Computed values

crystal; space group; case; theory; remark; result; lab value
tetragonal dizinc titanate; -; Ti_Zn center, Wyckoff site 4a, x = 0, y = 0.24, z = 0; r²SCAN with HSE06 band edges; further charges may be stable; "charge-state transition level (2+/1+) referenced to the VBM 3.24 eV; charge-state transition level (2+/1+) under the CBM 0.92 eV"; -
Be4Si2O7(OH)2; Cmc21; -; r²SCAN; -; "electron Fröhlich coupling constant 1.58; polaron binding energy for electrons 188 meV; m*_pol (electron) 0.71 m₀; dimensionless Fröhlich hole–phonon coupling constant 5.99; effective LO phonon energy ħω_LO 117 meV"; -
orthorhombic Cu₂GaSe₃; Imm2; -; r²SCAN; -; "Fermi-level DOS projected onto Cu 3d orbitals (per eV per Cu atom) 0.58; Fermi-level DOS projected onto Ga 4s orbitals (per eV per Ga atom) 0.012; Fermi-level DOS projected onto Ga 4p orbitals (per eV per Ga atom) 0.043; Fermi-level DOS projected onto Se 4p orbitals (per eV per Se atom) 0.54"; -
ZnTe(100)/GaSb(100) heterointerface, fit 2; -; -; HSE; -; valence band offset of the film with respect to the substrate -0.51 eV; the interface of GaSb with ZnTe: valence band offset = 0.34 eV (GaSb's edge is the higher, (110) face, crystalline ZnTe on GaSb(110), photoemission)
rhombohedral K₄U₃PuS₈; R3̄m; -; r²SCAN+rVV10; -; "magnitude of the U spin magnetic moment with spin-orbit coupling 2.33 Bohr magnetons; magnitude of the Pu spin magnetic moment with spin-orbit coupling 4.70 Bohr magnetons; net spin moment with SOC 13.49 μB per formula unit"; -
triclinic C₈H₁₂CdCl₂N₆O₆; P1̄; -; r²SCAN+rVV10; -; "electron occupation of the 2p subshell per nitrogen atom 3.3; barycentre of the filled part of the N 2p band referenced to the valence band edge Ev -5.35 eV; electron occupation of the 1s subshell per hydrogen atom 0.5; barycentre of the filled part of the H 1s band referenced to the valence band edge Ev -6.44 eV; electron occupation of the 3p subshell per chlorine atom 5.7; barycentre of the filled part of the Cl 3p band referenced to the valence band edge Ev -1.45 eV"; -
hexagonal Sc₂S; P6₃/mmc; -; r²SCAN; -; net spin moment 0.48 μB per atom; -
trigonal BaMg₂Bi₂; P3̄m1; -; HSE06+SOC; -; "Seebeck tensor component Saa at 300 K without doping -159 uV/K; Seebeck tensor component Saa at 600 K without doping -130 uV/K; Seebeck tensor component Saa at 900 K without doping -116 uV/K; intrinsic Scc(900 K) 246 uV/K"; -
Y4SnCBi; Cmcm; -; r²SCAN; -; "Fermi-level DOS projected onto Y 4d orbitals (per eV per Y atom) 0.91; Fermi-level DOS projected onto Sn 5s orbitals (per eV per Sn atom) 0.010; Fermi-level DOS projected onto Sn 5p orbitals (per eV per Sn atom) 0.099; Fermi-level DOS projected onto C 2p orbitals (per eV per C atom) 0.060; Fermi-level DOS projected onto Bi 6s orbitals (per eV per Bi atom) 0.009; Fermi-level DOS projected onto Bi 6p orbitals (per eV per Bi atom) 0.052"; -
TiS₂(0001) on top of Cu₂CdGeSe₄(001); -; -; r²SCAN+rVV10; -; "work of separation 0.442 J m-2; minimum atom–atom distance between film and substrate 2.26 Å; interface dipole potential 1.11 eV"; -
tetragonal ZrP₂S₆; P4₂/m; -; r²SCAN; -; "largest phonon frequency in the Brillouin zone 633 cm-1; mean phonon frequency 273 cm-1; Debye temperature from the mean phonon frequency 524 K; largest phonon band gap 75 cm-1; phonon zero-point energy EZP 50.8 meV/atom; cV(298 K) 0.546 kJ/(kg K)"; -
Ba2LaTaO6; C2/m; (111) surface; r²SCAN; -; VBM depth below vacuum 5.47 eV; -
monoclinic Bi₂CrSe₄Cl; C2/m; -; r²SCAN+rVV10; -; magnitude of the Cr spin magnetic moment with spin-orbit coupling 2.94 Bohr magnetons; -
Nb3Cu4Si4; Immm; -; r²SCAN; -; worst-axis resistivity scaling figure of merit ρ0 × λ 39.9 ×10⁻¹⁶ Ω m²; -
double perovskite strontium aluminum tantalate; -; V_Ta⁰ center, Ta-rich growth conditions; r²SCAN; -; E_form 17.48 eV; -
monoclinic K₂La₂SnS₆; C2/m; -; r²SCAN+rVV10; -; "E above hull 96 meV/atom; E_coh 4.60 eV/atom; theoretical density 3.44 g/cm3; formation enthalpy with spin-orbit coupling -1.669 eV/atom"; -
triclinic BaAu₂SnSe₃S; P1; -; r²SCAN+rVV10; -; "NN Au–S separation 2.33 Å; NN Sn–S separation 2.43 Å; NN Au–Se separation 2.44 Å; NN Ba–S separation 3.33 Å"; -
orthorhombic CoNi₃As₂; Ibam; -; r²SCAN; -; "plasma frequency 3.52 eV; RMS Fermi velocity 3.42 ×10⁵ m/s; λ × ρ0 15.4 ×10⁻¹⁶ Ω m²; lowest Drude plasma frequency 2.14 eV; maximum plasma energy ħω_p 4.04 eV; ρλ product along the best axis 12.0 ×10⁻¹⁶ Ω m²"; -
monoclinic VMoNi₄; C2/m; -; r²SCAN; -; "real dielectric function ε1(633 nm) 7.3; ε2 at 633 nm 34"; -
Y2NiGeO6; P21/c; -; r²SCAN+U; -; elastic stiffness C46 -1.2 GPa; -
orthorhombic Ta₂NiB₂; Immm; -; r²SCAN; -; "modulus of rigidity (G) 203 GPa; E-modulus 493 GPa; lateral contraction ratio ν 0.22; theoretical density 13.4 g/cm3; bulk modulus (K) 289 GPa; universal anisotropy index A^U 0.09"; -
tetragonal NaAlO₂ (sodium aluminum dioxide); P4₁2₁2; -; r²SCAN; -; "electron Fröhlich coupling constant 2.40; polaron binding energy for electrons 158 meV; m*_pol (electron) 0.71 m₀; dimensionless Fröhlich hole–phonon coupling constant 6.15; effective LO phonon energy ħω_LO 64 meV"; -
rhombohedral CaNi₂Cu; R3m; -; r²SCAN; -; "hyperbolic spectral bandwidth Δ(ħω) 0.00 eV; average interband ε₂ between 800 and 2500 nm 18"; -
Ba9Ge4O; I4/m; -; r²SCAN; -; highest longitudinal-optic (LO) polar mode frequency 238 cm-1; -